Simulation summary

MACE-MPA-0 (machine-learned potential) gives the Nb-Co compound Nb5Co11 (P4mm, tetragonal) a cell volume V of 204.9 Å³ and a number of formula units Z of 1.
r2SCAN+D3(BJ)-ATM predicts that Cu2SnS3 (dicopper tin trisulfide) (Imm2, orthorhombic) has a cell volume V of 236.7 Å³, a number of atoms in the cell of 12 and a volume per atom of 19.73 Å³.
r²SCAN predicts that the Sr-Mg-Zr-Pt compound SrMgZrPt2 (I-4m2, tetragonal) has a cell volume V (Z = 2) of 227.0 Å³.
GGA-PBEsol gives GaB2P3 (Imm2, orthorhombic) a cell volume V (12 atoms) of 167.7 Å³.
r²SCAN gives EuIr3P (europium iridium phosphide) (I4mm, tetragonal) a cell volume V of 169.3 Å³, a number of atoms in the cell of 10 and a volume per atom of 16.93 Å³.
PET-OMat-S (machine-learned potential) gives the Hf-Cu-In compound HfCuIn (P-62m, hexagonal) a cell volume V of 165.1 Å³ and a number of atoms in the cell of 9.
r2SCAN+D3(BJ) gives Mo3NbS2Se6 (P-6m2, hexagonal) a cell volume V of 242.1 Å³, a number of formula units Z of 1 and a volume per atom of 20.17 Å³.
GGA-PBEsol predicts that Cs2TlCl5 (cesium thallium chloride) (I4mm, tetragonal) has a cell volume V of 572.0 Å³, a number of atoms in the cell of 16 and a volume per atom of 35.75 Å³.